Computed values

Te17Se12 (P1, #1) by r2SCAN+rVV10 → theoretical band gap 0.67 eV
CuCd2GaTe4 (I-42m) by HSE06 → theoretical band gap 1.32 eV
Ho3PrRb4Se8 (R-3m, #166) by HSE06 (remark: 4f levels left out) → theoretical band gap 2.67 eV
rhombohedral CsGeBr3 (R3m, #160) by HSE06 → theoretical band gap 1.53 eV
CuPd3Ni2 (P-3m1, #164) by r²SCAN → theoretical band gap 0.00 eV
CuAgAu6 (P4/mmm) by r²SCAN → theoretical band gap 0.00 eV
BaCaMg (I4mm) by r²SCAN → theoretical band gap 0.00 eV
UCrRbO6 (P2_1/c, #14) by HSE06 → theoretical band gap 3.51 eV
Al2ZnHf (Cmmm, #65) by r²SCAN → theoretical band gap 0.00 eV
Sn3TiS6Se2 (C2, #5) by HSE06 → theoretical band gap 0.94 eV
MoO5P (Pnma, #62) by HSE06 → theoretical band gap 2.26 eV
Nb2W4Mo3 (P-3m1) by HSE06 → theoretical band gap 0.00 eV
KZnCO3F (P-6c2, #188) by r²SCAN → theoretical band gap 4.85 eV
Sn2CuO3 (P21/m) by rev-vdW-DF2 → theoretical band gap 0.00 eV
In2PdMg5 (I4/mmm, #139), (001)-plane biaxial strain: +1%, cell clamped out of plane by HSE06 → theoretical band gap 0.00 eV
MgGaZn2 (Pmma, #51), +2% strain along [001], no Poisson relaxation by MS-PBEl → theoretical band gap 0.00 eV